Computed values

* tetragonal Sr2AgIn3Sn4 in P-4m2: r²SCAN interband contribution to ε2 at 0.5 eV 37, interband contribution to ε2 at 0.75 eV 24, interband contribution to ε2 at 1 eV 16, interband contribution to ε2 at 1.25 eV 13, interband contribution to ε2 at 1.5 eV 19, interband contribution to ε2 at 2 eV 29
* K2PdH4 in I4/mmm: r²SCAN total (electronic + ionic) dielectric constant 5.5
* Ba2NbF8 in Cm: r²SCAN magnetic ordering temperature in the mean-field approximation 40 K, Weiss constant θ -40 K, bandwidth of the spin-wave dispersion 21 meV, maximum magnon velocity v_max 13 km s⁻¹
* amorphous Ti67Nb27Ta6 oxide: r2SCAN+rVV10 (remark: a learned potential made the glass) ρ 4.36 g/cc